Simulation summary

Calculations on Rb2As2Se3S (space group P1) with r²SCAN+rVV10 yield a nearest neighbours (As–S) of 2.17 Å, a nearest neighbours (As–Se) of 2.36 Å and a nearest neighbours (Rb–S) of 3.28 Å.

With r2SCAN meta-GGA, we obtain for Pt4Hf3Si4 (space group Immm) a volume of 16.0 Å³ per atom.

With r2SCAN meta-GGA, we obtain for Zn3Au2Y (space group P6/mmm) a states at the Fermi level of 0.41 per eV per atom.

Calculations on holes in Mo2ScAgO8 (space group P-3m1) with r²SCAN + spin-orbit coupling (remark: The holes are so heavy that they may hop rather than move in bands, which the calculation assumes) yield a Seebeck coefficient at 600 K (doping 1e+18 per cm³) of 858 μV/K, a Seebeck coefficient at 600 K (doping 1e+19 per cm³) of 659 μV/K, a Seebeck coefficient at 600 K (doping 1e+20 per cm³) of 461 μV/K and a Seebeck coefficient at 600 K (doping 1e+21 per cm³) of 260 μV/K.

Calculations on CrPtF6 (space group P-1) (spins alternating (010) planes) with SOGGA yield a net magnetic moment of 0.00 μB per atom.

Calculations on ZnRhCoV (space group F-43m) with r2SCAN meta-GGA yield a permittivity at 633 nm (ε1) of 16 and a permittivity at 633 nm (ε2) of 45.

With r²SCAN with HSE06 band edges, we obtain for a Li interstitial in LiAsF6 (space group R-3) (under the most favorable growth conditions for the defect) (remark: further charges may be stable) a formation energy with Fermi level in mid gap of -0.27 eV.

With r2SCAN meta-GGA, we obtain for AlPO4 (space group Cmcm) a distance to the next valence band of 0.34 eV.

With r²SCAN+rVV10, we obtain for InCdSbSe (space group R3m) (at a temperature of 300 K) a median free path (heat carriers) of 120 nm, a median speed (heat carriers) of 1.8 km/s and a median lifetime (heat carriers) of 64 ps.

With r²SCAN+rVV10 shifted to the HSE06 gap, we obtain for Rb2Li2PuSe4 (space group C2/m) a computed onset above band gap of 0.24 eV, an onset of direct absorption at 10 per μm of 2.17 eV, a direct absorption at 589 nm of 6.5 per μm and an efficiency of an ideal solar cell 0.5 μm thick by direct absorption of 24.1 %.

With r2SCAN meta-GGA, we obtain for Ga4AgIrSc2 (space group Amm2) a formation energy of -0.61 eV per atom.

Calculations on non-crystalline SiC9 (2.062 g/cm3) with r²SCAN+rVV10 (remark: a learned potential made the glass; this method failed its lab check; its conductivities tend to be low) yield a Allen-Feldman thermal conductivity (600 K) of 1.98 W/(m K).

Calculations on NiCd2Rb3F9 (space group P-3m1) with r²SCAN+U yield an electron mass (in the ab plane) of 0.48 m_e and an electron mass (along c) of 0.49 m_e.

With r2SCAN meta-GGA, we obtain for Al3Au2Ca (space group C2/m) a colour CIELAB (L*) of 79, a colour CIELAB (a*) of 7, a colour CIELAB (b*) of 8 and a colour CIELAB (C*) of 11.

Calculations on Mg3Cd3S2Se4 (space group P3m1) (-1% [11-20] uniaxial strain) with PET-OMAD-S (machine-learned potential) yield an energy relative to the unstrained cell of 0.331 meV/atom and a uniaxial stress, positive in tension of -0.406 GPa.

With r2SCAN meta-GGA, we obtain for a (100) slab of CeSrKSbO6 (space group F-43m) a surface ionization energy of 4.67 eV.

Calculations on Cd2Zn3Ga3 (space group R32) with r²SCAN+D3(BJ) (remark: doubtful) yield a density of states within about 0.2 eV of the Fermi level of 0.319 states/eV per atom.

With HSE06 + spin-orbit coupling, we obtain for mobile electrons in CuSrSbTe3 (space group P21/m) a highest power factor over relaxation time (300 K) of 4.4 ×10¹⁰ W/(m K² s), a highest power factor over relaxation time (600 K) of 10 ×10¹⁰ W/(m K² s) and a highest power factor over relaxation time (900 K) of 16 ×10¹⁰ W/(m K² s).

With r²SCAN+rVV10 shifted to the HSE06 gap, we obtain for HgPrRbSe3 (space group Cmcm) (remark: 4f levels left out) a computed onset above band gap of 0.07 eV, an onset of direct absorption at 10 per μm of 3.15 eV, a direct absorption at 589 nm of 0.00 per μm and an efficiency of an ideal solar cell 0.5 μm thick by direct absorption of 17.8 %.

Calculations on the (001) surface of Ti3CO3 (space group P21/m) with r2SCAN meta-GGA yield a work function of 3.59 eV.

Calculations on TiSeS (space group P21/m) with r²SCAN+rVV10 yield a field gradient Vzz (S) of 1.08 ×10²¹ V/m², a field gradient's asymmetry (S) of 0.95, a quadrupole coupling size (S) of 1.82 MHz and a highest NQR line (S) of 1.04 MHz.

Calculations on SnPtZr (space group P63mc) with r2SCAN meta-GGA yield a mean Bader charge (Zr) of 1.66 e, a mean Bader charge (Pt) of -1.71 e and a mean Bader charge (Sn) of 0.05 e.

With r2SCAN meta-GGA, we obtain for SnInPt2 (space group Pmmn) a colour CIELAB (L*) of 80, a colour CIELAB (a*) of 5, a colour CIELAB (b*) of 10 and a colour CIELAB (C*) of 11.

Calculations on NiY4Se3 (space group Cmmm) with r2SCAN meta-GGA yield a plasma frequency of 2.03 eV, a rms Fermi velocity of 2.74 ×10⁵ m/s, a resistivity times mean free path of 35.5 ×10⁻¹⁶ Ω m², a lowest plasma frequency of 1.68 eV, a highest plasma frequency of 2.29 eV and a resistivity times mean free path along best axis of 28.5 ×10⁻¹⁶ Ω m².

With r²SCAN+U+rVV10, we obtain for Cu2Rb3Br7 (space group Ccce) a nearest neighbours (Cu–Br) of 2.39 Å and a nearest neighbours (Rb–Br) of 3.39 Å.

Calculations on mobile electrons in MoIn6O12 (space group R-3) with r²SCAN + spin-orbit coupling yield a Seebeck coefficient at 300 K (doping 1e+18 per cm³) of -729 μV/K, a Seebeck coefficient at 300 K (doping 1e+19 per cm³) of -531 μV/K, a Seebeck coefficient at 300 K (doping 1e+20 per cm³) of -334 μV/K and a Seebeck coefficient at 300 K (doping 1e+21 per cm³) of -145 μV/K.

With HSE06 hybrid DFT, we obtain for a P vacancy defect in AgLa2P2O (space group C2/m) (Wyckoff position 4i (0.45, 0, 0.55)) a transition level above valence band (+1/0) of 0.58 eV and a transition level below conduction band (+1/0) of 0.00 eV.

Calculations on Ba3Sc2Ge4O14 (space group C2) with r²SCAN shifted to the HSE06 gap yield a refractive index at long wavelengths of 1.81, an electronic permittivity of 3.27, a refractive index at 589 nm of 1.83, a birefringence at long wavelengths of 0.047, a birefringence at 589 nm of 0.050 and a Abbe number of 44.

Calculations on Pt3RhSc4 (space group P4/mmm) with r2SCAN meta-GGA yield an electrons per atom (filled shells, Sc 3d) of 1.8, a band centre from the Fermi level (filled shells, Sc 3d) of -3.03 eV, an electrons per atom (filled shells, Rh 4d) of 8.5, a band centre from the Fermi level (filled shells, Rh 4d) of -2.72 eV, an electrons per atom (filled shells, Pt 5d) of 9.0 and a band centre from the Fermi level (filled shells, Pt 5d) of -3.93 eV.

Calculations on ordered MgS0.8Te0.2 (space group I-4m2) ((001) biaxial strain, ε = -2%) with r²SCAN+D3(BJ)-ATM yield an energy relative to the unstrained cell of 2.962 meV/atom and a mean in-plane stress, positive in tension of -1.009 GPa.

With r2SCAN meta-GGA, we obtain for ordered Zr0.5Ti0.5As (space group P-3m1) a computed band gap of 0.00 eV.

Calculations on VAgOF4 (space group P21/c) with r2SCAN meta-GGA yield a rms displacement at 298 K (O, a) of 0.169 Å, a rms displacement at 298 K (O, b) of 0.171 Å, a rms displacement at 298 K (O, c) of 0.180 Å, a rms displacement at 298 K (F, a) of 0.169 Å, a rms displacement at 298 K (F, b) of 0.183 Å and a rms displacement at 298 K (F, c) of 0.169 Å.